Computed values

tantalum technetium phosphide TaTc4P2 (P42/mnm) by DFT (r2SCAN) -> conventional cell volume (14 atoms) 200.9 Å³
C20H18I4N4O2 (P-1) by r²SCAN+rVV10 -> conventional cell volume (48 atoms) 618.7 Å³
intermetallic PtBe12 (I4/mmm) by DFT-PBE -> conventional cell volume (26 atoms) 219.7 Å³, volume per atom 8.450 Å³
SrCaO2 (R-3m) by DFT-PBEsol -> conventional cell volume (hexagonal axes) 182.8 Å³, number of formula units Z 3
C7H7BN2O (P21/c) by r²SCAN+rVV10 -> conventional cell volume (72 atoms) 646.6 Å³
scandium aluminum nitride Sc5Al3N8 (R-3m) by DFT-PBEsol -> conventional cell volume (hexagonal axes) 484.2 Å³, number of atoms in the cell 48, volume per atom 10.09 Å³
intermetallic NbCrCo2 (P4/mmm) by DFT (r2SCAN) -> conventional cell volume (Z = 1) 53.56 Å³, volume per atom 13.39 Å³
MgTe2 (P-3m1) by rev-vdW-DF2 -> conventional cell volume (3 atoms) 85.89 Å³, volume per atom 28.63 Å³
Co2PtNi (R3m) by MACE-MPA-0 (machine-learned potential) -> conventional cell volume (hexagonal axes, Z = 3) 150.3 Å³
indium tantalum nitride InTa3N6 (P21/m) by DFT (r2SCAN) -> conventional cell volume 212.6 Å³, number of atoms in the cell 20
Zr2S3Te (P3m1) by r²SCAN+rVV10 -> conventional cell volume 148.9 Å³, number of atoms in the cell 6
Li4SrP2 (R-3m) by DFT (LDA) -> conventional cell volume (hexagonal axes, Z = 3) 353.7 Å³
intermetallic Fe3Pt (P2/m) by EAM (force field) -> conventional cell volume 46.34 Å³, number of atoms in the cell 4
magnesium cadmium oxide Mg3CdO4 (P-6m2) by DFT (LDA) -> conventional cell volume 95.48 Å³, number of atoms in the cell 8
Ti3Nb3Ge2Si (P-62m) by DFT (r2SCAN) -> conventional cell volume 146.1 Å³, number of atoms in the cell 9
ReRa2AgS5O (I4mm) by DFT-PBEsol -> conventional cell volume 441.6 Å³, number of atoms in the cell 20
cerium nickel antimonide CeNiSb2 (P4/nmm) by SevenNet-0 (machine-learned potential) -> conventional cell volume (Z = 2) 183.9 Å³
GaCl (Cmcm) by optB88-vdW -> conventional cell volume 205.5 Å³, number of atoms in the cell 8
In2CS (R3m) by PET-MAD-S 1.6 (machine-learned potential) -> conventional cell volume (hexagonal axes, Z = 3) 250.8 Å³, volume per atom 20.90 Å³
Zn4CsSbP2 (P4/mmm) by DFT (r2SCAN) -> conventional cell volume 375.5 Å³, number of formula units Z 2
Li4KNBr2 (R-3m) by PBE0-1/3 -> conventional cell volume (hexagonal axes, Z = 3) 433.5 Å³
BaLaAl2Ge2 (Pmm2) by DFT-PBEsol -> conventional cell volume 150.3 Å³, number of atoms in the cell 6, volume per atom 25.06 Å³
intermetallic CaPdAg4 (F-43m) by BLYP -> conventional cell volume 511.3 Å³, number of atoms in the cell 24
orthorhombic GeS2 (Fdd2) by vdW-DF2 -> conventional cell volume (Z = 24) 2030 Å³, volume per atom 28.19 Å³